First-principles data

Q: What does r2SCAN+rVV10 give for Ba2ZnCl6 [I4/mmm]?
A: The volume of the unit cell is 457.7 Å³ and the number of formula units Z is 2.

Task: estimate the PBEsol result for OsGa3 [P42/mnm].
Answer: volume of the unit cell (16 atoms) 282.6 Å³

Task: estimate the r2SCAN result for Sr3Cu2O7 [I4/mmm].
Answer: volume of the unit cell (Z = 2) 293.8 Å³ and volume per atom 12.24 Å³

Q: What does r2SCAN give for Ga2AsSe [P4/mmm]?
A: The volume of the unit cell is 77.92 Å³, the number of formula units Z is 1 and the volume per atom is 19.48 Å³.

Q: What does vdW-DF2 give for PbHOBr [P63mc]?
A: The volume of the unit cell is 179.0 Å³ and the number of atoms in the cell is 8.

Task: estimate the optPBE-vdW result for TaIr2 [Cmcm].
Answer: volume of the unit cell (12 atoms) 189.5 Å³

Q: What does r2SCAN+rVV10 give for TlYS2 [R-3m]?
A: The volume of the unit cell (hexagonal axes) is 309.1 Å³ and the number of atoms in the cell is 12.

Q: What does rigid-ion Morse (force field) give for GeO2 (germanium dioxide) [I41/amd]?
A: The volume of the unit cell is 249.6 Å³ and the number of atoms in the cell is 12.

Task: estimate the rigid-ion Morse (force field) result for SrTiO3 (strontium titanate) [Amm2] (remark: doubtful).
Answer: volume of the unit cell 120.7 Å³, number of formula units Z 2 and volume per atom 12.07 Å³

Q: What does r2SCAN give for Ti6CN3 [P21/m]?
A: The volume of the unit cell (20 atoms) is 222.8 Å³.

Q: What does AM05 give for Ti2Sn [P63/mmc]?
A: The volume of the unit cell is 106.2 Å³, the number of atoms in the cell is 6 and the volume per atom is 17.70 Å³.

Q: What does r2SCAN give for La3MgPt8 [R3m]?
A: The volume of the unit cell (hexagonal axes, 36 atoms) is 696.6 Å³.

Task: estimate the PET-MAD-S 1.6 (machine-learned potential) result for Cs2Au2I5Br [Fmm2].
Answer: volume of the unit cell 1618 Å³ and number of atoms in the cell 40

Task: estimate the MACE-MPA-0 (machine-learned potential) result for Pt4AgTi3Cu2 [Pmmm].
Answer: volume of the unit cell (10 atoms) 152.4 Å³

Task: estimate the MACE-MPA-0 (machine-learned potential) result for Pb2ZrHfO6 [Pmm2].
Answer: volume of the unit cell (10 atoms) 148.8 Å³

Q: What does r2SCAN give for In3SbTe2 (IST) [Immm]?
A: The volume of the unit cell is 352.6 Å³ and the number of formula units Z is 2.

Q: What does HISS+SOC give for Co2RhAl3 [Cmmm]?
A: The volume of the unit cell (Z = 2) is 139.8 Å³.

Task: estimate the PBE result for Y2Sc5N7 [C2/m].
Answer: volume of the unit cell 349.7 Å³ and number of atoms in the cell 28

Q: What does PET-OMat-S (machine-learned potential) give for Be2YN2Cl [P-6m2]?
A: The volume of the unit cell is 71.36 Å³ and the number of atoms in the cell is 6.

Q: What does SevenNet-0 (machine-learned potential) give for Pb3TeO4I2 [Amm2]?
A: The volume of the unit cell is 471.5 Å³, the number of formula units Z is 2 and the volume per atom is 23.58 Å³.

Q: What does HSE06 give for LiZnBO3 [Cc]?
A: The volume of the unit cell is 238.6 Å³ and the number of formula units Z is 4.

Q: What does PBEsol give for Mn7Pt [P4/mmm] (remark: not the ground state; doubtful)?
A: The volume of the unit cell (Z = 1) is 91.35 Å³ and the volume per atom is 11.42 Å³.

Q: What does r2SCAN give for CoNiB [P4/mbm]?
A: The volume of the unit cell is 103.0 Å³, the number of atoms in the cell is 12 and the volume per atom is 8.580 Å³.

Q: What does PW91 give for Pd3PtHg2Te6 [C2/m]?
A: The volume of the unit cell (Z = 2) is 613.8 Å³ and the volume per atom is 25.58 Å³.